DFT results

AlB5N6 (Amm2); GFN1-xTB (tight binding) (remark: doubtful: it relaxed to a cell whose proportions differ from the given one's by over 8%); volume of the unit cell (Z = 2): 262.2 Å³
Ba2N6BrF (Pm); hybrid DFT (HSE06); volume of the unit cell: 197.1 Å³; number of formula units Z: 1; volume per atom: 19.71 Å³
cubic indium nitride; rSCAN; volume of the unit cell (8 atoms): 124.0 Å³
bismuth disulfide (C2/m); hybrid DFT (HSE06); volume of the unit cell: 602.9 Å³; number of formula units Z: 8; volume per atom: 25.12 Å³
ordered NiTe0.5S0.5 (P4/nmm); r²SCAN+rVV10; volume of the unit cell (8 atoms): 146.1 Å³
tetragonal strontium titanate (I4/mcm); MACE-MPA-0 (machine-learned potential); volume of the unit cell (20 atoms): 245.0 Å³
InGaN2 (P-4m2); DFT (LDA); volume of the unit cell: 52.54 Å³; number of formula units Z: 1
Sr2IrO3 (Immm); vdW-DF-cx; volume of the unit cell (12 atoms): 180.2 Å³
Ta3S2 (I4/mmm); DFT (LDA); volume of the unit cell: 155.3 Å³; number of formula units Z: 2
Sc5SiS4 (I4/m); DFT (r2SCAN); volume of the unit cell: 365.9 Å³; number of atoms in the cell: 20
PbCaCd2O4 (P4/mmm); SevenNet-0 (machine-learned potential); volume of the unit cell: 125.9 Å³; number of atoms in the cell: 8
BaSrSn2Se4 (P2); r²SCAN+rVV10; volume of the unit cell: 504.0 Å³; number of formula units Z: 2; volume per atom: 31.50 Å³
Ir4Ni5 (I4/mmm); DFT (r2SCAN); volume of the unit cell: 220.6 Å³; number of atoms in the cell: 18; volume per atom: 12.26 Å³
Au2Al (P-62m); hybrid DFT (HSE06); volume of the unit cell: 149.0 Å³; number of atoms in the cell: 9
Li2MgPb (P63/mmc); PET-OMat-S (machine-learned potential); volume of the unit cell: 181.5 Å³; number of formula units Z: 2; volume per atom: 22.69 Å³
Co3Cu5 (P4mm); SevenNet-l3i5 (machine-learned potential); volume of the unit cell (Z = 1): 92.22 Å³
Hf2AgNi3Al2 (P-4m2); r²SCAN-L; volume of the unit cell (8 atoms): 118.7 Å³
Sc2FeSi2 (C2/m); DFT (r2SCAN); volume of the unit cell: 329.2 Å³; number of formula units Z: 4; volume per atom: 16.46 Å³
Ti6AlSnC2 (Fm-3m); hybrid DFT (HSE06); volume of the unit cell (Z = 4): 582.4 Å³
TiGa6 (P63/mmc); DFT (r2SCAN); volume of the unit cell (Z = 2): 237.3 Å³
Sc4CuGa (Cm); DFT (r2SCAN); volume of the unit cell: 248.8 Å³; number of atoms in the cell: 12
Sc2SiAl (Pmma); DFT (PBEsol); volume of the unit cell: 142.8 Å³; number of atoms in the cell: 8
SrMgF4 (P21); PBE0; volume of the unit cell: 965.5 Å³; number of formula units Z: 12
Cu2HgSiSe2S2 (Fmm2); DFT (r2SCAN); volume of the unit cell (32 atoms): 666.9 Å³